First-principles data

crystal & symmetry & case & method & DMFT plasma frequency from the optical conductivity below 0.5 eV [eV] \\
\hline
Mn2Te4Zn & Fd-3m & double counting: following, bands: r2scan, kelvin: 600, wavelength: 5000 & r2SCAN+DMFT at 600 K with no U on the anions, paramagnetic, from the conductivity under 0.5 eV & 2.61 \\
CaNiN & P42/mmc & double counting: following, bands: r2scan, kelvin: 600, wavelength: 5000 & r2SCAN+DMFT at 600 K with no U on the anions, paramagnetic, from the conductivity under 0.5 eV & 3.81 \\